DFT results

r²SCAN predicts that a random alloy of Pd0.746Ag0.254 (Fm-3m) has a mean nearest neighbour distances (Pd–Pd) of 2.79 Å, a mean nearest neighbour distances (Pd–Ag) of 2.81 Å and a mean nearest neighbour distances (Ag–Ag) of 2.81 Å. r²SCAN gives Y2Ti3Sn4 (Pnma, #62) a volume of 23 Å³ per atom. r²SCAN gives Hf4Ta5C6 (Cm, #8) a density of 13.86 g/cm³, an energy above competing phases of 13 meV/atom, a cohesive energy of 8.26 eV/atom and a states at Fermi level of 0.16 per eV per atom. r2SCAN+rVV10 shifted to the HSE06 gap gives Cs3Li2PuCl9 (P-3m1) a calculated onset above band gap of 0.47 eV, an onset of direct absorption at 10 per μm of 4.72 eV, a direct absorption at 589 nm of 0.18 per μm and an efficiency of an ideal solar cell 0.5 μm thick by direct absorption of 11.8 %. r2SCAN+rVV10 predicts that Au2BiTe (R-3m, #166) has a field gradient Vzz (Bi) of -1.46 ×10²¹ V/m², a field gradient's asymmetry (Bi) of 0.00, a quadrupole coupling size (Bi) of 14.9 MHz, a highest NQR line (Bi) of 2.49 MHz, a field gradient Vzz (Te) of 12.6 ×10²¹ V/m² and a field gradient's asymmetry (Te) of 0.00. r2SCAN+rVV10 gives the I41md TaAs(001)/P21/c ZnAs2(100) interface (remark: this method failed a lab check: work of separation) a work of separation of 0.610 J/m². In the lab, C (Fd-3m) shows a static permittivity of 5.5 (diamond, undoped). r2SCANh gives C (Fd-3m, #227) a static dielectric constant of 6. r²SCAN predicts that Nb (R-3m, #166) has a density of states within about 0.2 eV of the Fermi level of 1.288 states/eV per atom and a mean Fermi velocity of 4.501 10⁵ m/s.